At the DFT-r2SCAN level, YAg2IO6 [R-3, rhombohedral] shows a formation energy relative to the convex hull of 8 meV/atom, an E_coh per atom of 4.03 eV atom⁻¹, a D_calc of 6.74 g/cc and a heat of formation with spin-orbit effects included of -1.202 eV atom⁻¹.
At the PBEsol+U level, Ba2V3O9 [P2_1, monoclinic] shows a ν of the strongest IR band of 691 cm⁻¹, an integrated IR intensity (strongest peak) of 1356 km/mol, a total infrared intensity of 11502 km/mol and a largest ωLO among the polar modes of 953 cm⁻¹.
According to DFT-PBEsol, W3Fe5 [P4/mmm, tetragonal] (pressure: 4.5 GPa) has a net magnetization of 1.11 μ_B/atom.
According to DFT-r2SCAN, Mg2HfRh4Sn [P4/mmm, tetragonal] has an ε2^inter(3 eV) of 12 and an ε2^inter(5 eV) of 10.
At the revPBE level, spinel ZnGa2O4 shows a highest Γ phonon frequency (with NAC) of 647 cm⁻¹.
At the PET-OMat-S (machine-learned potential) level, K2RuClBr5 [I4mm] shows a lowest Γ-point phonon frequency excluding acoustic modes (imaginary reported as negative) of -26.93 cm⁻¹.
According to DFT-r2SCAN, KRaEuWO6 [F-43m] has a μ0M of 0.46 T.
According to r2SCAN+rVV10 with HSE06 band edges, CdSe (10-10) (P6_3mc)/Mg2Sn (111) (Fm-3m) has a barrier height for holes going from CdSe to Mg2Sn of -1.49 eV and a barrier height for electrons going from Mg2Sn to CdSe of -0.0698 eV.
According to DFT-HSE06, the (110) surface of CsHSe [P21/m] (10.8 Å film) has a computed energy band gap of 3.60 eV.
According to r2SCAN+rVV10, non-crystalline La0.75Hf0.25O1.63 (remark: a learned potential made the glass) has a material density of 7.00 g/cc.
At the r2SCAN+rVV10 level, BaSrAsH [P6_3mc, hexagonal] shows a formation energy relative to the convex hull of 74 meV/atom, an E_coh per atom of 3.45 eV atom⁻¹ and a D_calc of 4.18 g/cc.
At the r2SCAN+rVV10 level, Y6GaTe3Se2 [C2/m, monoclinic] shows a wavelength of the reflectance dip of 420 nm and a dip reflectivity R_dip of 25 %.
At the r2SCAN+U level, Cs2Ni3PdF12 [R-3m, rhombohedral] shows a computed energy band gap of 0.80 eV.
At the DFT-HSE06 level, rock-salt SrSe [Fm-3m] shows a computed energy band gap of 3.01 eV. As measured, it has an optical gap of 3.73 eV (NaCl type, 300 K, absorption edge).
According to r2SCAN+U, MgScVO4 [C2/m, monoclinic] has a largest sphere-integrated spin magnetic moment of 1.55 Bohr magnetons and an energy of the lowest competing magnetic order relative to the lowest altermagnetic order of -6.7 meV per magnetic atom.
According to r2SCAN+rVV10, amorphous Ge22Sb14Sn5Se59 (remark: a learned potential made the glass) has a harmonic lattice specific heat CV at 100 K of 0.210 J g⁻¹ K⁻¹, a harmonic lattice specific heat CV at 150 K of 0.247 J g⁻¹ K⁻¹, a harmonic lattice specific heat CV at 200 K of 0.264 J g⁻¹ K⁻¹, a harmonic lattice specific heat CV at 250 K of 0.273 J g⁻¹ K⁻¹, a harmonic lattice specific heat CV at 300 K of 0.278 J g⁻¹ K⁻¹ and a harmonic lattice specific heat CV at 400 K of 0.284 J g⁻¹ K⁻¹.